DFT results

formula, theory, remark, result
orthorhombic LaGaO3(100) on an orthorhombic CaBr2(010) substrate, r²SCAN+rVV10 with HSE06 band edges, -, valence offset (film less substrate) -0.892 eV; conduction offset (film less substrate) -1.27 eV
hexagonal BeO(10-10) on a cubic InP(100) substrate, r²SCAN+rVV10 with HSE06 band edges, -, valence offset (film less substrate) -3.51 eV; conduction offset (film less substrate) 4.70 eV
"F-43m ZnTe(110) on P63mc CdS(11-20), fit 2", r²SCAN+rVV10 with HSE06 band edges, -, valence offset (film less substrate) 1.17 eV; conduction offset (film less substrate) 1.02 eV
monoclinic Sb2AsS2(20-1) on a t-ZrO2(001) substrate, r²SCAN+rVV10 with HSE06 band edges, -, valence offset (film less substrate) 4.35 eV; conduction offset (film less substrate) -0.74 eV
"P-4m2 AlGaAs2(100) [zincblende (110)] on P-4m2 Ga2AsP(112) [zincblende (110)], fit 4", HSE06, not checked against measurements, valence offset (film less substrate) -0.02 eV; conduction offset (film less substrate) -0.02 eV
hexagonal MoS2(0001) on a tetragonal BaO2(001) substrate, r²SCAN+rVV10 with HSE06 band edges, -, valence offset (film less substrate) 0.141 eV; conduction offset (film less substrate) -2.27 eV
trigonal CaMg2Sb2(0001) on an ilmenite-type CaSnO3(0001) substrate, r²SCAN+rVV10 with HSE06 band edges, -, valence offset (film less substrate) 4.69 eV; conduction offset (film less substrate) 1.06 eV
"tetragonal AlGaAs2(001) [zincblende (100)] on a cubic GaP(100) substrate, coincidence cell 2", r²SCAN+rVV10 with dielectric-dependent hybrid r²SCAN band edges, not checked against measurements, valence offset (film less substrate) 0.24 eV; conduction offset (film less substrate) -0.20 eV
Fm-3m LiI(110) on Pn-3m Cu2O(110), r²SCAN+rVV10 with HSE06 band edges, -, valence offset (film less substrate) -1.06 eV; conduction offset (film less substrate) 1.96 eV
orthorhombic ScAlN2(110) [wurtzite (10-10)] on a cubic ZnSe(110) substrate, r²SCAN+rVV10 with HSE06 band edges, -, valence offset (film less substrate) -0.368 eV; conduction offset (film less substrate) 1.50 eV
hexagonal MoS2(0001) on a trigonal SrSb2O6(11-20) substrate, r²SCAN+rVV10 with HSE06 band edges, -, valence offset (film less substrate) 3.05 eV; conduction offset (film less substrate) -0.363 eV
R-3c AlF3(10-11) on P63/mmc AgCoO2(0001), r²SCAN+rVV10 with HSE06 band edges, -, valence offset (film less substrate) -5.83 eV; conduction offset (film less substrate) 2.12 eV
cubic Xe(100) on a tetragonal AgLaOS(102) substrate, r²SCAN+rVV10 with HSE06 band edges, -, valence offset (film less substrate) -3.15 eV; conduction offset (film less substrate) 1.43 eV
C2221 BaNb2O6(021) on Pnma Sb2Se3(100), r²SCAN+rVV10 with HSE06 band edges, -, valence offset (film less substrate) -2.77 eV; conduction offset (film less substrate) 0.23 eV
"hexagonal BN(0001) on a tetragonal CuGaSe2(110) substrate, coincidence cell 3", r²SCAN+rVV10 with HSE06 band edges, -, valence offset (film less substrate) -1.64 eV; conduction offset (film less substrate) 2.51 eV
"B3 AlSb(110) on a tetragonal CdZnTe2(100) [zincblende (110)] substrate, coincidence cell 2", HSE06, not checked against measurements, valence offset (film less substrate) 0.36 eV; conduction offset (film less substrate) 0.38 eV
"hexagonal MoSe2(0001) on a cubic Si(111) substrate, coincidence cell 2", r²SCAN+rVV10 with HSE06 band edges, -, valence offset (film less substrate) -0.256 eV; conduction offset (film less substrate) 0.0299 eV
orthorhombic CaCl2(100) on a hexagonal MoSe2(0001) substrate, r²SCAN+rVV10 with HSE06 band edges, -, valence offset (film less substrate) -3.59 eV; conduction offset (film less substrate) 2.05 eV
rhombohedral MgTiO3(10-14) on a cubic InP(110) substrate, r²SCAN+rVV10 with HSE06 band edges, -, valence offset (film less substrate) -3.28 eV; conduction offset (film less substrate) 0.61 eV
hexagonal NaO(0001) on an orthorhombic SrCO3(001) substrate, r²SCAN+rVV10 with HSE06 band edges, -, valence offset (film less substrate) 1.98 eV; conduction offset (film less substrate) -0.44 eV
orthorhombic LaInO3(110) on a hexagonal InGaO3(0001) substrate, r²SCAN+rVV10 with HSE06 band edges, -, valence offset (film less substrate) 0.14 eV; conduction offset (film less substrate) 1.19 eV
"tetragonal ZnSiAs2(101) on a tetragonal ZnGeAs2(101) substrate, coincidence cell 2", r²SCAN+rVV10 with dielectric-dependent hybrid r²SCAN band edges, not checked against measurements, valence offset (film less substrate) -0.27 eV; conduction offset (film less substrate) 0.52 eV
cubic PbS(100) on an orthorhombic Rb2S5(001) substrate, r²SCAN+rVV10 with HSE06 band edges, -, valence offset (film less substrate) 1.12 eV
cubic KCl(110) on an orthorhombic Ag2SiO3(011) substrate, r²SCAN+rVV10 with HSE06 band edges, -, valence offset (film less substrate) -1.83 eV; conduction offset (film less substrate) 2.75 eV
trigonal MgCl2(0001) on a cubic ZnS(110) substrate, r²SCAN+rVV10 with HSE06 band edges, -, valence offset (film less substrate) -2.19 eV; conduction offset (film less substrate) 1.41 eV
Fm-3m PbTe(110) on C2/m Y2Si2O7(010), r²SCAN+rVV10 with HSE06 band edges, -, valence offset (film less substrate) 3.09 eV
β-Zr2N2S(0001) on a hexagonal ZnO(10-10) substrate, r²SCAN+rVV10 with HSE06 band edges, -, valence offset (film less substrate) 1.57 eV; conduction offset (film less substrate) 0.48 eV
P42/mnm ZnSb2O6(101) on R-3c Al2O3(01-12), r²SCAN+rVV10 with HSE06 band edges, -, valence offset (film less substrate) 0.20 eV; conduction offset (film less substrate) -5.19 eV
cubic InAs(110) on a rhombohedral CuAlO2(01-12) substrate, r²SCAN+rVV10 with HSE06 band edges, -, valence offset (film less substrate) 1.12 eV; conduction offset (film less substrate) -2.09 eV
tetragonal CuInS2(110) on a cubic GaAs(110) substrate, r²SCAN+rVV10 with HSE06 band edges, -, valence offset (film less substrate) -0.54 eV
F-43m ZnSe(110) on P63/mmc MoSe2(0001), r²SCAN+rVV10 with HSE06 band edges, -, valence offset (film less substrate) -0.749 eV; conduction offset (film less substrate) 0.191 eV
"cubic LiBr(100) on a cubic IrP3(110) substrate, coincidence cell 2", r²SCAN+rVV10 with HSE06 band edges, -, valence offset (film less substrate) -3.57 eV; conduction offset (film less substrate) 1.86 eV